First-principles data

crystal; symmetry; system; theory; remark; result
tetragonal CuGaMg2S4; #121; substitutional cobalt on the magnesium site (Co_Mg); r2SCAN with HSE06 band edges; further charges may be stable; "zero-phonon line for hole capture in charge state -1 2.49 eV; relaxation energy for hole capture in charge state -1 0.24 eV; average phonon energy for hole capture in charge state -1 30 meV; lower-bound Huang-Rhys factor for capture of a hole by the defect with charge -1 8.1; classical energy barrier for hole capture by multiphonon emission at charge -1 5.24 eV; luminescence peak if a centre of charge -1 captures a hole radiatively 2.25 eV"
orthorhombic dicalcium germanide; #62; vacant germanium site (Vac_Ge); r2SCAN with HSE06 band edges; further charges may be stable; "E_ZPL (electron capture, initial charge +2) 0.39 eV; Franck–Condon shift for electron capture at charge +2 0.18 eV; average phonon energy ⟨ħω⟩ for electron trapping at a defect of charge +2 22 meV; HR factor S, lower limit (e⁻ capture, charge state +2) 8.3; classical CC-diagram barrier to nonradiative electron trapping by a defect of charge +2 0.06 eV"
monoclinic B2Ba2CaO6; #12; vacant oxygen site (Vac_O), 8j, frac. coords. 0.02 0.28 0.27; r2SCAN with HSE06 band edges; -; "E_ZPL (electron capture, initial charge +2) 3.12 eV; Franck–Condon shift for electron capture at charge +2 1.76 eV; emission peak energy for radiative electron capture in charge state +2 1.36 eV; emission FWHM at 300 K for electron capture in charge state +2 0.80 eV"
monoclinic N2SiSr; #14; strontium interstitial (Sr_i); r2SCAN with HSE06 band edges; further charges may be stable; "zero-phonon line for hole capture in charge state +1 3.08 eV; relaxation energy for hole capture in charge state +1 0.95 eV; luminescence peak if a centre of charge +1 captures a hole radiatively 2.13 eV; full width at half maximum of the emission band at 300 K for hole capture at charge +1 0.57 eV"
tetragonal As2Mg; #98; substitutional oxygen on the arsenic site (O_As); r2SCAN with HSE06 band edges; -; "E_ZPL (electron capture, initial charge 0) 0.77 eV; Franck–Condon shift for electron capture at charge 0 0.27 eV; average phonon energy ⟨ħω⟩ for electron trapping at a defect of charge 0 24 meV; HR factor S, lower limit (e⁻ capture, charge state 0) 11.2; classical CC-diagram barrier to nonradiative electron trapping by a defect of charge 0 0.22 eV; emission peak energy for radiative electron capture in charge state 0 0.50 eV"
beta-dicalcium silicate; -; vacant oxygen site (Vac_O), atomic position 4e: 0.15, 0.17, 0.14; r2SCAN with HSE06 band edges; -; "zero-phonon line for hole capture in charge state -1 6.14 eV; relaxation energy for hole capture in charge state -1 1.13 eV; average phonon energy for hole capture in charge state -1 61 meV; lower-bound Huang-Rhys factor for capture of a hole by the defect with charge -1 18.4; classical energy barrier for hole capture by multiphonon emission at charge -1 5.54 eV; luminescence peak if a centre of charge -1 captures a hole radiatively 5.01 eV"
rhombohedral B6Ba6O18SrZr; #148; vacant strontium site (Vac_Sr); r2SCAN with HSE06 band edges; further charges may be stable; "E_ZPL (electron capture, initial charge -1) 4.11 eV; Franck–Condon shift for electron capture at charge -1 1.19 eV; average phonon energy ⟨ħω⟩ for electron trapping at a defect of charge -1 83 meV; HR factor S, lower limit (e⁻ capture, charge state -1) 14.3; classical CC-diagram barrier to nonradiative electron trapping by a defect of charge -1 1.80 eV; emission peak energy for radiative electron capture in charge state -1 2.92 eV"
orthorhombic AsCaMgSbSr; #36; substitutional carbon on the arsenic site (C_As); r2SCAN+rVV10 with HSE06 band edges; -; "E_ZPL (electron capture, initial charge 0) 1.04 eV; Franck–Condon shift for electron capture at charge 0 0.33 eV; average phonon energy ⟨ħω⟩ for electron trapping at a defect of charge 0 24 meV; HR factor S, lower limit (e⁻ capture, charge state 0) 13.3; classical CC-diagram barrier to nonradiative electron trapping by a defect of charge 0 0.39 eV; emission peak energy for radiative electron capture in charge state 0 0.71 eV"